MgRh<sub>4</sub>Al<sub>3</sub> (space group I4<sub>1</sub>/amd)
functional: PBEsol
cell volume (32 atoms): 428.4 Å³
volume per atom: 13.39 Å³